Simulation summary

We ran mTASK on Ba4B11O20F in Cmc2_1 (with r2SCAN cell and atomic positions) and found that its calculated electronic band gap is 8.3 eV. We ran HSE03 on AgAuZr2 in Cmmm and found that its N(E) within ~0.2 eV of EF is 0.909 states/eV per atom and its mean Fermi velocity ⟨vF⟩ is 5.454 10⁵ m/s. When Sn8Zn7CdAs16 (114) in I-4 is calculated with r2SCAN meta-GGA, the surface energy γ is 0.7 J m-2. We ran r²SCAN+rVV10 on P-4m2 CdZnTe2(001) [zincblende (100)] on C2/m As2Te3(201) and found that its work of interfacial separation is 0.23 J m-2, its smallest cross-interface atomic separation is 2.74 Å and its interfacial dipole is 0.48 eV. When RbBeRhSe3 in Cmcm is calculated with r2SCAN meta-GGA, the modulus of the beryllium nuclear quadrupole coupling e²Qq/h is 0.290 MHz, the max. NQR freq. (Be) is 0.161 MHz, the electric field gradient Vzz at Rh is -5.05 ×10²¹ V/m² and the Rh-site field-gradient asymmetry parameter is 0.83. We ran r²SCAN with HSE06 band edges on Sb on Te's site in CaTiTeO6 in P312 (in the growth that favours it most) (remark: further charges may be stable) and found that its defect formation energy at the valence band maximum (q = +1) is 2.23 eV, its defect formation energy at the valence band maximum (q = 0) is 2.06 eV and its defect formation energy at the valence band maximum (q = -1) is 3.44 eV. We ran r²SCAN+U on V4O3F9 in P1 and found that its Weiss constant θ is 258 K. We ran r²SCAN+U on a random alloy of FeInO3 in R-3c and found that its cell volume per atom is 11 Å3/atom. We ran r²SCAN with HSE06 band edges on substitutional N on the O site in hexagonal dysprosia (1a site (0, 0, 0), most favorable growth conditions for the defect) and found that its defect formation energy E^f for a mid-gap Fermi level is 0.94 eV. When In12AuLa4 in Im-3m is calculated with r2SCAN meta-GGA, the cell volume per atom is 26 Å3/atom. When Y3Mg3CuSi2 in P-62m is calculated with r2SCAN meta-GGA, the cell volume per atom is 21 Å3/atom. We ran r²SCAN+rVV10 on Ge0.5Sb0.05Te0.18Se0.27 glass (remark: a learned potential made the glass) and found that its isochoric specific heat capacity from harmonic phonons at 500 K is 0.283 J g⁻¹ K⁻¹ and its isochoric specific heat capacity from harmonic phonons at 600 K is 0.285 J g⁻¹ K⁻¹.